Computed values

orthorhombic Cd5Si2As6 (#19), (201)-oriented surface
functional: r²SCAN+rVV10
remark: perhaps lowered by a distortion
surface formation energy: 0.5 J/m^2

rhombohedral Zn2Li8As2Se3 (#166), (0001)-oriented surface
functional: r²SCAN+rVV10
surface formation energy: 0.4 J/m^2

inverse Heusler CoFe2Si, (111)-oriented surface
functional: r2SCAN meta-GGA
surface formation energy: 2.6 J/m^2

monoclinic V2U2O11 (#14), (10-2)-oriented surface
functional: r2SCAN meta-GGA
surface formation energy: 0.4 J/m^2